Ga1 Ge1 Ir1 Ru1 (F-43m, cubic); DFT (r2SCAN); shear modulus 78.4 GPa; elastic modulus 212 GPa; lateral contraction ratio ν 0.35; density ρ 13.1 g cm⁻³; K 238 GPa; universal anisotropic index 0.93
ordered PdTe0.5SeS0.5 (100) surface (P21, monoclinic), 18.3 Å film; hybrid DFT (HSE06) (remark: doubtful: this k-mesh is coarse for a metal); vacuum work function 4.3 eV
SrPdZnSi2 (I-4m2); DFT (r2SCAN); absorption cross section per unit volume of a small sphere in water from 400 to 700 nm 15 μm²/μm³; absorption cross section per unit volume of a small sphere in water from 700 to 1350 nm 11 μm²/μm³
CeCuGe2 (Cmcm); DFT (r2SCAN); 4s orbital population per Ge atom (occupied states) 1.4; barycentre of the filled part of the Ge 4s band referenced to the Fermi energy -8.92 eV; 4p orbital population per Ge atom (occupied states) 2.9; barycentre of the filled part of the Ge 4p band referenced to the Fermi energy -3.27 eV
Ag1 Ga1 Se4 Si1 (I-4, tetragonal); r2SCAN+rVV10; energy above the ground-state hull 0.0 meV atom⁻¹; cohesive energy E_c 3.64 eV/atom; density ρ 5.11 g cm⁻³ [measured: Ag1 Ga1 Se4 Si1 (orthorhombic): density 5.003 g/cm³ (180 K, calculated from X-ray cell)]
CaLaY2In8 (R3m); DFT (r2SCAN); formation enthalpy -0.5 eV/atom
C20H20AsF6O4S8 (P-1, triclinic); r2SCAN+rVV10; 2p orbital population per C atom (occupied states) 2.6; barycentre of the filled part of the C 2p band referenced to the Fermi energy -6.86 eV; 1s orbital population per H atom (occupied states) 0.6; barycentre of the filled part of the H 1s band referenced to the Fermi energy -6.86 eV; 4s orbital population per As atom (occupied states) 0.6; barycentre of the filled part of the As 4s band referenced to the Fermi energy -13.30 eV
ordered Mn3GaSn0.5Si1.5 (Cmmm, orthorhombic); vdW-DF-cx; net magnetic moment μ 0.8 μB/atom
Au1 Cu2 F6 (P-1, triclinic); DFT (r2SCAN); stiffness coefficient c44 12.5 GPa; stiffness coefficient c55 5.9 GPa; stiffness coefficient c66 18.7 GPa; stiffness coefficient c14 -5.1 GPa; stiffness coefficient c15 2.7 GPa; stiffness coefficient c16 1.9 GPa
Fe2PaTiO6 (P1); r2SCAN+U; Bader partial charge averaged over Fe sites 1.45 e; Bader partial charge averaged over Pa sites 2.91 e; Bader partial charge averaged over Ti sites 2.09 e; Bader partial charge averaged over O sites -1.32 e
Ge1 O5 Pd1 Sr1 (C2/c, monoclinic); r2SCAN shifted to the HSE06 gap; computed optical absorption onset relative to E_g 0.28 eV; energy at which direct absorption first reaches 10 per micrometre 2.96 eV; linear absorption coefficient (direct transitions, 589 nm) 7.7 per μm; ideal solar cell efficiency η (thickness L = 0.5 μm, direct absorption) 24.4 %
As1 Ca1 Li1 (Pnma, orthorhombic); DFT (r2SCAN); average atomic basin volume of lithium from Bader analysis 3.7 Å^3; average atomic basin volume of calcium from Bader analysis 14.7 Å^3; average atomic basin volume of arsenic from Bader analysis 43.1 Å^3
yttrium(III) selenide (Fddd, orthorhombic); r2SCAN+rVV10; Bader partial charge averaged over Y sites 1.96 e; Bader partial charge averaged over Se sites -1.31 e
Al1 Ge1 O3 (P-31m, trigonal), at 600 K; DFT (r2SCAN); lattice thermal conductivity along the a axis within a single 100 nm grain 12 W/mK; grain-interior phonon thermal conductivity parallel to b at 100 nm grain size 12 W/mK; κ_L along c in a single 100 nm grain 5.1 W/mK
Cd3 Cl8 In2 (C2/m, monoclinic); r2SCAN+rVV10; density ρ 3.74 g cm⁻³
C3 Ga2 N3 V8 (P-3m1, trigonal); DFT (r2SCAN); Bader partial charge averaged over V sites 1.43 e; Bader partial charge averaged over Ga sites -0.65 e; Bader partial charge averaged over C sites -1.67 e; Bader partial charge averaged over N sites -1.70 e
Ga2 Si1 V5 (I4/mcm, tetragonal); DFT (r2SCAN); 3p orbital population per Si atom (occupied states) 3.1; barycentre of the filled part of the Si 3p band referenced to the Fermi energy -3.57 eV
IGZO (P2/m, monoclinic), complex formed by H at an interstitial site and Zn-site Al, an ordered alloy; hybrid DFT (HSE06) (remark: at or just beyond a band edge in HSE06); trap level E_t − E_v (2+/0) 3.14 eV; trap depth E_c − E_t (2+/0) -0.15 eV
Ti2Zn3Ga3 (Pmmm); DFT (r2SCAN); 4p orbital population per Ga atom (occupied states) 2.7; barycentre of the filled part of the Ga 4p band referenced to the Fermi energy -3.81 eV
CsHg2F5 (Immm); hybrid DFT (HSE06); computed band gap E_g 3.2 eV
Ba2Mn2OSe2F2 (I4/mmm); DFT (r2SCAN); Ba RMS displacement per axis at 298 K 0.096 Å; Mn RMS displacement per axis at 298 K 0.110 Å; O RMS displacement per axis at 298 K 0.117 Å; Se RMS displacement per axis at 298 K 0.097 Å; F RMS displacement per axis at 298 K 0.110 Å
IST (011) surface (Immm, orthorhombic), top layer a half layer of In, then Te, In and Sb; r2SCAN+rVV10; displacement of surface indium atoms away from the middle of the slab -0.05 Å
Bi2 O5 Sn1 (Pnma, orthorhombic); DFT (r2SCAN); 5p orbital population per Sn atom (occupied states) 0.9; occupied Sn 5p band centre relative to the VBM -4.51 eV; 2p orbital population per O atom (occupied states) 5.0; occupied O 2p band centre relative to the VBM -2.85 eV
ordered AgCd0.5Zn0.5F4 (P-1, triclinic); DFT (r2SCAN); density of states effective mass for electrons 6.8 m0; CB effective density of states at 300 K 4.5e+20 cm⁻³; gap to the next-higher conduction band in the same spin channel 0.08 eV; effective mass of holes 5.0 m0; valence-band density-of-states effective mass 9.9 m0; effective DOS N_v (T = 300 K) 7.8e+20 cm⁻³